Task: estimate the r2SCAN result for H₃PdRb in No. 194.
Answer: heat of formation -0.23 eV per atom

Task: estimate the r2SCAN result for the (101) surface of CaPtCuSi2 in I-4m2 (ending in half a plane of Ca over Pt and, on the other side, ending in half a plane of Ca over Cu).
Answer: surface energy γ̄ (mean of top and bottom surfaces) 1.23 J/m^2 and mean surface stress (f_xx + f_yy)/2 (tension positive) 0.9 N/m

Task: estimate the r2SCAN result for SV in No. 187 (at the lattice parameters of TiS).
Answer: mean distance to the closest neighbouring atom 2.477 angstrom and mean distance d_avg of the 6 nearest atoms from the V site 2.477 angstrom

Q: What does SevenNet-l3i5 (machine-learned potential) give for CuRuZnZr in No. 47 (remark: doubtful: it relaxed to a cell whose proportions differ from the given one's by over 8%)?
A: The heat of formation is -0.24 eV per atom.

Task: estimate the r2SCAN result for Ag₂MgZn₁₀ in No. 69.
Answer: real part of the dielectric function at 633 nm -27 and imaginary part of the relative permittivity at 633 nm 24

Task: estimate the r2SCAN result for CoLaMg₃ in No. 11.
Answer: imaginary part of the interband dielectric function at 3 eV 11 and imaginary part of the interband dielectric function at 5 eV 3.8

Q: What does r2SCAN give for Hf₈MnPd₃ in No. 123?
A: The Hf 5d partial density of states at the Fermi level per eV per Hf atom is 0.66, the Mn 3d partial density of states at the Fermi level per eV per Mn atom is 0.80 and the Pd 4d partial density of states at the Fermi level per eV per Pd atom is 0.24.

Q: What does r2SCAN give for La₂Si₄W₃ in No. 14?
A: The 46 component of the elastic stiffness tensor in Voigt notation is -0.9 GPa.

Task: estimate the r2SCAN result for In₃IrPdTi₃ in No. 174.
Answer: theoretical E_g (with SOC) 0.00 eV

Task: estimate the r²SCAN+rVV10 result for C₆H₁₂CaO₁₂S₂ in No. 2.
Answer: valence-band hole effective mass at an angle of 8° to c 4.4 m0 and effective hole mass along a direction tilted 8° from the normal to the b–c plane 32 m0

Q: What does r2SCAN give for Mo₄V in No. 166?
A: The mean Bader atomic volume of vanadium is 10.7 Å3 and the mean Bader atomic volume of molybdenum is 16.2 Å3.

Task: estimate the r2SCAN result for K₂O₂ in No. 64 (calculated at 300 K).
Answer: phonon frequency below which 50% of the heat is carried for a grain size of 100 nm 69 cm⁻¹ and phonon frequency below which 90% of the heat is carried for a grain size of 100 nm 168 cm⁻¹

Q: What does r2SCAN give for a (112)-oriented surface of BaGa₂SiZn in No. 44 (outermost layer Ga, subsurface BaZnGa)?
A: The WF is 3.51 eV.

Task: estimate the r²SCAN with HSE06 band edges result for a N-for-O substitution in Ba₂NdO₆Sb in No. 148 (remark: further charges may be stable).
Answer: number of unpaired electrons in the +3 charge state 0.00, number of unpaired electrons in the +2 charge state 1, number of unpaired electrons in the 0 charge state 1 and number of unpaired electrons in the -1 charge state 0.00

Task: estimate the r2SCAN result for PS₄Y in No. 142.
Answer: root-mean-square displacement of Y along one axis at 298 K 0.099 angstrom, root-mean-square displacement of P along one axis at 298 K 0.092 angstrom and root-mean-square displacement of S along one axis at 298 K 0.111 angstrom

Q: What does r²SCAN+rVV10 give for amorphous SnO₂-Ga₂O₃-SiO₂-ZnO (15.6 mol% Ga₂O₃, 13.9 mol% SiO₂ and 11.6 mol% ZnO, balance SnO₂) (remark: a learned potential made the glass)?
A: The mass density is 5.70 g/cm3.